Computed values

Formula, Space group, Theory, "Unit cell volume (hexagonal axes, 24 atoms) [Å³]"
Sc4AgCu2Ga, R-3m, r2SCAN meta-GGA, 436.7